Simulation summary

Ba3Ge6O12N2 [P-3, No. 147], evaluated at temperature T = 600 K by r²SCAN -> third-order anharmonic force in classically sampled thermal configurations as a percent of the harmonic force 23, four-phonon percentage of the total scattering rate of heat-carrying phonons 22, percentage of lattice thermal conductivity from wave-like tunnelling 42